B2 ScRu [Pm-3m] by HSE06+D3 => unit cell volume 30.82 Å³, number of formula units Z 1
wurtzite boron monophosphide by LDA => unit cell volume (4 atoms) 45.30 Å³